Computed values

r²SCAN+rVV10 predicts that Hg4Te3S in P-4m2 has a n(S 3p) per atom summed over filled states of 5.0 and a centroid of the occupied S 3p PDOS (EF = 0) of -3.00 eV.
r²SCAN+U gives Cs2NpO2F4 in C2/m a n(O 2p) per atom summed over filled states of 4.4, an occupied O 2p band center relative to the valence band maximum of -2.28 eV, a n(F 2p) per atom summed over filled states of 5.6 and an occupied F 2p band center relative to the valence band maximum of -2.66 eV.
r2SCAN predicts that La4RuSn8 in Pmm2 has a n(Sn 5s) per atom summed over filled states of 1.4, a centroid of the occupied Sn 5s PDOS (EF = 0) of -7.03 eV, a n(Sn 5p) per atom summed over filled states of 2.6 and a centroid of the occupied Sn 5p PDOS (EF = 0) of -2.10 eV.
r2SCAN gives La7Ru2Ag2 in Cmmm a n(La 5d) per atom summed over filled states of 2.2, a centroid of the occupied La 5d PDOS (EF = 0) of -1.54 eV, a n(La 4f) per atom summed over filled states of 0.2, a centroid of the occupied La 4f PDOS (EF = 0) of -1.65 eV, a n(Ru 4d) per atom summed over filled states of 7.3 and a centroid of the occupied Ru 4d PDOS (EF = 0) of -2.21 eV.